Computed values

At the r2SCAN+D3(BJ) level, Mg2Al2S2Se3 (space group P-3m1) shows a cell volume V (9 atoms) of 195.4 Å³.

At the HSEsol level, Pd2InPb3 (space group Fmm2) shows a cell volume V of 523.7 Å³ and a number of formula units Z of 4.